Simulation summary

| compound | space group | system | method | λ_e-ph |
|---|---|---|---|---|
| tetragonal Ir5In2Sn5 | I4mm | - | linear response in r2SCAN | 0.44 |
| tetragonal Ti2MoCu | P4/mmm | spin-orbit: if heavy | linear response in r2SCAN | 0.65 |
| tetragonal Tb3Tm | I4/mmm | - | linear response in r2SCAN | 0.80 |
| orthorhombic TcRuSi | Pnma | spin-orbit: if heavy | linear response in r2SCAN | 0.65 |
| orthorhombic CoSi2P3 | Imm2 | - | linear response in PBEsol | 0.51 |
| tetragonal Ti4N5 | I4/m | spin-orbit: if heavy | linear response in r2SCAN | 1.01 |